Q: What does r2SCAN meta-GGA give for Ca<sub>2</sub>Pd<sub>3</sub>CuSn<sub>4</sub> (P-4m2, No. 115)?
A: The hyperbolic window width is 0.00 eV and the average imaginary part of the interband relative permittivity (800–2500 nm) is 32.

Task: estimate the HSE06 hybrid DFT result for C<sub>12</sub>H<sub>17</sub>OP (P2<sub>1</sub>, No. 4).
Answer: calculated E<sub>g</sub> (direct) 5.12 eV and calculated E<sub>g</sub>^SOC 5.04 eV

Q: What does r2SCAN meta-GGA give for CaZnSe2 (Pnma)?
A: The volume per atom is 26.0 Å³ per atom.

Q: What does RPA+ on r2SCAN's orbitals give for migration of the In vacancy in bixbyite indium oxide (-3 charge state) (remark: not checked against measurements)?
A: The hopping barrier ΔE<sub>m</sub> for the second-shortest site-to-site jump (3.37 Å) is 2.13 eV.

Q: What does r2SCAN meta-GGA give for Ta<sub>5</sub>Nb<sub>4</sub> (I4/mmm, No. 139)?
A: The volume per atom is 18.0 Å³ per atom.

Task: estimate the HSE06 hybrid DFT result for Cd<sub>2</sub>LaZn<sub>3</sub> (P6/mmm, No. 191).
Answer: DOS near E<sub>F</sub> (about ±0.2 eV) 0.339 states/eV per atom

Q: What does r2SCAN meta-GGA give for Mg<sub>2</sub>TaO<sub>4</sub> (Imm2, No. 44) (without spin polarization)?
A: The volume per atom is 11.3 Å³ per atom.

Q: What does r2SCAN+rVV10 give for Ac<sub>4</sub>ThP<sub>5</sub> (I4/m, No. 87)?
A: The volume-normalized absorption cross section of a small nanosphere in water (400–700 nm) is 10 μm²/μm³ and the volume-normalized absorption cross section of a small nanosphere in water (700–1350 nm) is 3.5 μm²/μm³.

Q: What does r2SCAN meta-GGA give for V<sub>6</sub>ZnGa (Amm2, No. 38)?
A: The modulus of rigidity is 63.2 GPa, the Young's modulus is 167 GPa, the Poisson's ratio σ is 0.32, the ρ<sub>calc</sub> is 6.78 g/cm³, the bulk modulus −V(∂P/∂V) is 151 GPa and the universal anisotropy index A^U is 0.43.

Q: What does r2SCAN+rVV10 give for C12H24CuN10O8 (P-1)?
A: The Curie–Weiss θ is -0.34 K.

Q: What does r2SCAN meta-GGA give for ZrPtSi<sub>2</sub> (Cmcm, No. 63)?
A: The bulk resistivity times mean free path along the axis where the product is largest is 42.0 ×10⁻¹⁶ Ω m².

Q: What does r2SCAN+rVV10 give for CoB12S11O54 (P1) (remark: the magnetic order is undecided)?
A: The maximum local moment m<sub>max</sub> is 0.45 Bohr magnetons, the saturation magnetization is 0.01 T and the energy by which FM order is favored over the best competing order is 0.0 meV per magnetic atom.

Task: estimate the r2SCAN meta-GGA result for Ba<sub>2</sub>ScGaO<sub>5</sub> (Imma, No. 74).
Answer: calculated band gap 3.40 eV

Task: estimate the DFT (PBEsol) result for vanadium phosphide (P6<sub>3</sub>/mmc, No. 194) (initial structure: wurtzite).
Answer: DOS near E<sub>F</sub> (about ±0.2 eV) 0.788 states/eV per atom, mean Fermi speed 2.183 10⁵ m/s, intraband plasma frequency ω<sub>p</sub> (isotropic average) 2.944 eV, intraband plasma energy for polarisation parallel to the basal plane 2.131 eV, ħω_p,c 4.113 eV and orientation-averaged ρλ product 16.30 10⁻¹⁶ Ω m²

Q: What does HSE06 hybrid DFT give for Rb3YNp2Te6 (C2/m)?
A: The calculated E<sub>g</sub> (direct) is 1.90 eV.

Q: What does r2SCAN with HSE06 band edges give for V<sub>O</sub> in Sr<sub>2</sub>ZnO<sub>3</sub> (Pnma, No. 62) (Wyckoff site 4c, atomic coordinates 0.17, 0.25, 0.77) (remark: further charges may be stable)?
A: The 0–0 transition energy for hole capture starting from charge state +1 is 2.56 eV, the relaxation energy for hole capture in charge state +1 is 1.17 eV, the average phonon energy ⟨ħω⟩ for hole trapping at a defect of charge +1 is 37 meV, the lower bound on the HR factor for hole capture at charge +1 is 31.3, the crossing-point barrier for nonradiative multiphonon hole capture by the center in charge state +1 is 0.41 eV and the PL band maximum ħω_max for radiative capture of a VBM hole in charge state +1 is 1.39 eV.

Task: estimate the r2SCAN meta-GGA result for Mg<sub>2</sub>Rh<sub>4</sub>InSn (P4/mmm, No. 123).
Answer: imaginary dielectric function ε<sub>2</sub> (interband only) at 0.5 eV 15, imaginary dielectric function ε<sub>2</sub> (interband only) at 0.75 eV 19, imaginary dielectric function ε<sub>2</sub> (interband only) at 1 eV 27, imaginary dielectric function ε<sub>2</sub> (interband only) at 1.25 eV 26, imaginary dielectric function ε<sub>2</sub> (interband only) at 1.5 eV 23 and imaginary dielectric function ε<sub>2</sub> (interband only) at 2 eV 19

Task: estimate the r2SCAN+rVV10 result for UOBr4 (I4/m).
Answer: single-crystal elastic constant C16 -1.2 GPa

Task: estimate the r2SCAN meta-GGA result for SrIrPdGaSn (P4/nmm).
Answer: volume per atom 21.2 Å³ per atom

Q: What does r2SCAN+rVV10 shifted to the HSE06 gap give for ordered Cs<sub>1.5</sub>Na<sub>0.5</sub>NpSe<sub>3</sub> (C2/m, No. 12)?
A: The calculated absorption onset relative to the band gap is 0.10 eV, the photon energy hν at the 10 per micron onset of direct absorption is 2.92 eV, the α<sub>dir</sub>(589 nm) is 0.00 per μm and the ideal solar conversion efficiency of a 0.5 micron thick PV cell without phonon-assisted absorption is 14.1 %.

Task: estimate the r2SCAN meta-GGA result for ordered Hf<sub>0.5</sub>Zr<sub>0.5</sub>Rh<sub>2</sub>Zn (P4/mmm, No. 123).
Answer: spectral reflectance R(λ) at 450 nm 48 %, spectral reflectance R(λ) at 550 nm 35 %, spectral reflectance R(λ) at 633 nm 58 % and spectral reflectance R(λ) at 650 nm 59 %

Task: estimate the r2SCAN+rVV10 result for Ca3SnTe4 (Pm-3m).
Answer: ρ<sub>calc</sub> 4.88 g/cm³, signed distance to the hull of all other phases (positive above) 6 meV atom⁻¹ and atomization energy per atom 4.01 eV/atom

Q: What does r2SCAN+rVV10 give for C<sub>24</sub>H<sub>22</sub>N<sub>4</sub>O<sub>6</sub> (P-1, No. 2)?
A: The single-crystal elastic constant C11 is 18.9 GPa, the single-crystal elastic constant C12 is 11.0 GPa, the single-crystal elastic constant C13 is 13.6 GPa, the single-crystal elastic constant C22 is 29.0 GPa, the single-crystal elastic constant C23 is 27.5 GPa and the single-crystal elastic constant C33 is 36.5 GPa.

Q: What does DD-RSH-CAM give for Ca<sub>W</sub> in calcium tungstate (I4<sub>1</sub>/a, No. 88) (remark: further charges may be stable)?
A: The ε(0/−1) − E<sub>v</sub> is 3.13 eV, the E<sub>c</sub> − ε(0/−1) is 4.20 eV, the ε(−1/−2) − E<sub>v</sub> is 3.89 eV, the E<sub>c</sub> − ε(−1/−2) is 3.45 eV, the ε(−2/−4) − E<sub>v</sub> is 3.98 eV and the E<sub>c</sub> − ε(−2/−4) is 3.36 eV.